{"formula": "Ba2 Hg1 In2 O6", "sg": "R-3m", "xc": "PBE+D3", "volume of the conventional unit cell (hexagonal axes) [Å³]": 661.4, "number of formula units Z": 3, "volume per atom [Å³]": 20.04}
{"formula": "Li4I3Br", "sg": "Pm-3m", "xc": "GGA-PBEsol", "unit cell volume [Å³]": 195.2, "number of atoms in the cell": 8, "volume per atom [Å³]": 24.40}